DFT results

With HSE06, we obtain for hexagonal Na$_{4}$ScO$_{2}$F$_{3}$ (P6$_{3}$mc, no. 186) a calculated smallest direct gap of 6.09 eV.
Calculations on scheelite-type SrMoO$_{4}$ with r2SCAN yield a density of 4.69 g/cm^3, a signed distance to the hull of all other phases (positive above) of -271 meV/atom and a cohesive energy of 5.90 eV atom⁻¹. When it is measured, the density is 4.662 g/cm³ (298 K).
Calculations on Br–Si–NH–Si–Cl dimers at +1.5% strain with PBE yield a destabilization energy from strain and crowding of 0.63 eV per dimer and an ionisation energy I of 5.15 eV.
Calculations on rhombohedral TaV$_{3}$O$_{6}$ (R3, no. 146) with r²SCAN+U yield a heat of formation of -2.7 eV atom⁻¹.
Calculations on a nanosheet of hexagonal BN (P$\bar{6}$m2, no. 187) (4 monolayers) with vdW-DF-cx yield a cleavage energy E$_{cl}$ of 0.6 J m-2.
Calculations on a sheet of 3R-MoSSe (R3m) (1 layer) with LDA yield a cleavage energy E$_{cl}$ of 0.2 J m-2.
Calculations on tetragonal OsBeSi (I4mm, no. 107) with r2SCAN yield a V/N of 11 Å3/atom.
Calculations on antifluorite Na$_{2}$Te (-3% uniaxial strain parallel to [001]) with PBEsol yield a G$_{H}$ of 11.41 GPa, an E$_{VRH}$ of 29.05 GPa, a strain energy of 2.417 meV/atom, an applied uniaxial stress (σ > 0 for tension) of -0.802 GPa and a Poisson's ratio (Hill) of 0.273.
Calculations on monoclinic CaHfCu$_{7}$Hg$_{3}$ (Pm, no. 6) with PET-OMat-S (machine-learned potential) yield a heat of formation of 0.0 eV atom⁻¹.
With r²SCAN+rVV10, we obtain for tetragonal Ba$_{2}$CrMn$_{3}$P$_{4}$ (P4$_{2}$/mcm, no. 132) a density of 4.94 g/cm^3, a signed distance to the hull of all other phases (positive above) of 10 meV/atom, a cohesive energy of 4.27 eV atom⁻¹ and a density of states at the Fermi energy of 0.24 per eV per atom.
With r²SCAN+rVV10, we obtain for monoclinic AgZrCl$_{7}$ (C2/m, no. 12) a maximum local magnetic moment of 0.60 μ_B, a magnetic polarization J of 0.00 T and a ferromagnetic stabilization energy relative to the lowest competing magnetic order of -2 meV per magnetic atom.
With vdW-DF-cx, we obtain for NaRhSnBr6 (R3) a V/N of 28 Å3/atom.
With LDA, we obtain for rock-salt CaSe (Fm-3m) (+1.2% biaxial strain in the (001) plane) a V/N of 25 Å3/atom.
With r2SCAN, we obtain for trigonal NaCuCoS$_{2}$ (P3m1, no. 156) a maximum local magnetic moment of 2.20 μ_B, a magnetic polarization J of 0.00 T, an absolute spin polarisation at the Fermi level of 0.0 % and a ferromagnetic stabilization energy relative to the lowest competing magnetic order of -58 meV per magnetic atom.
With HSE06, we obtain for rhombohedral Th$_{2}$GeN$_{2}$Te$_{2}$ (R$\bar{3}$m, no. 166) a calculated band gap of 1.5 eV.
Calculations on Mg3SiS4Br2 (Pnma) with HSE06 yield a calculated smallest direct gap of 4.65 eV.
Calculations on RbKPdTe2 (Cmc21) with PBE yield a calculated band gap of 0.7 eV.
With PBEsol, we obtain for anatase (TiO$_{2}$) (biaxial ε$_{∥}$ = +1%, (001) plane) an orientationally averaged effective hole mass (harmonic average) of 1.380 m_e, a strain energy of 1.901 meV/atom and an avg. in-plane stress (+ = tension) of 2.870 GPa. Measurements on unstrained TiO2 (anatase, I41/amd) find a hole mass of 0.8 m_e (298 K).
With PBE, we obtain for tetragonal VAl$_{3}$ (I4/mmm, no. 139) (in the TaAl$_{3}$ lattice) a density of states within about 0.2 eV of the Fermi energy of 0.235 states/eV per atom and a mean Fermi velocity ⟨v$_{F}$⟩ of 2.017 10⁵ m/s.
With r²SCAN+rVV10, we obtain for tetragonal KMnBi (P4/nmm, no. 129) a CBM effective mass of 0.17 m_e.
With r2SCAN, we obtain for tetragonal K$_{3}$La$_{2}$Ir$_{2}$O$_{12}$ (P$\bar{4}$, no. 81) a total magnetic moment per atom of 0.0 Bohr magnetons per atom.
With PBE, we obtain for rhombohedral TiMoC (R3m, no. 160) a density of states within about 0.2 eV of the Fermi energy of 0.742 states/eV per atom and a mean Fermi velocity ⟨v$_{F}$⟩ of 2.563 10⁵ m/s.
Calculations on CuAu-ordered Ga$_{0.5}$Al$_{0.5}$As (biaxial ε$_{∥}$ = +1.2%, (110) plane) with PBEsol (remark: without LO-TO splitting) yield a highest Γ-point phonon frequency of 363 1/cm.
Calculations on a nanosheet of TiVSe$_{2}$Te$_{2}$ (in-plane strain: -2%, biaxial) with PBEsol yield a total magnetic moment per atom of 0.2 Bohr magnetons per atom.
Calculations on rhombohedral MnTcO$_{3}$ (R$\bar{3}$, no. 148) (element: Tc) with PBEsol+U+V (U and V by linear response) yield a largest atomic magnetic moment from PBEsol+U+V of 4.11 μ_B.
Calculations on a nanosheet of α-TiCl$_{3}$ (layer number N = 1) with LDA yield a cleavage energy E$_{cl}$ of 0.2 J m-2.
With HSE06, we obtain for rhombohedral NaAcS$_{2}$ (R$\bar{3}$m, no. 166) a total magnetic moment per atom of 0.0 Bohr magnetons per atom.
With HSE06+D3, we obtain for orthorhombic TaO$_{2}$Br (Cmcm, no. 63) a V/N of 17 Å3/atom.
Calculations on monoclinic Sm$_{2}$O$_{3}$ (C2/m, no. 12) with HSE06 yield a density of 7.76 g/cm^3. Experiment gives it a density of 7.68 g/cm³ (monoclinic).
Calculations on monoclinic CrVF$_{4}$ (C2/m, no. 12) with r²SCAN+rVV10 yield a maximum local magnetic moment of 3.09 μ_B, a magnetic polarization J of 0.00 T and a ferromagnetic stabilization energy relative to the lowest competing magnetic order of -4 meV per magnetic atom.
Calculations on rock-salt SrO (Fm-3m) (-1% biaxial strain in the (111) plane) with HSE06@PBE yield a calculated min. direct gap of 5.066 eV. In the lab, unstrained SrO (NaCl type, Fm-3m) shows a smallest direct gap of 5.79 eV (single crystal, 2 K, direct gap at X point).
With r2SCAN, we obtain for cubic YCdTl$_{2}$ (Fm$\bar{3}$m, no. 225) a density of 9.87 g/cm^3, a signed distance to the hull of all other phases (positive above) of 132 meV/atom, a cohesive energy of 2.52 eV atom⁻¹ and a density of states at the Fermi energy of 0.42 per eV per atom.